Computed values

[r2SCAN+rVV10] Pa2ICl8 (C2/m): magnetic moment = 0.1 μB/atom
[r2SCAN+U] monoclinic Ca2CoWO6 (calcium cobalt tungsten oxide) (C2/m): magnetic moment = 0.0 μB/atom
[GGA-PBEsol] tetragonal Tb-Pd-Al compound TbPdAl5 (P4/mmm): magnetic moment = 0.8 μB/atom
[r2SCAN+U] Ca2LaCu2GaO7 (P1): magnetic moment = 0.0 μB/atom
[r2SCAN+rVV10] ternary skutterudite Ge3Rh2Se3: magnetic moment = 0.0 μB/atom
[r²SCAN] La3Cu2In (P4/mmm): magnetic moment = 0.1 μB/atom
[HSEsol] hexagonal MoRe2S4Se2 (P-6m2): magnetic moment = 0.1 μB/atom
[r2SCAN+U] BaNi(SeO3)2 (C2/c): magnetic moment = 0.2 μB/atom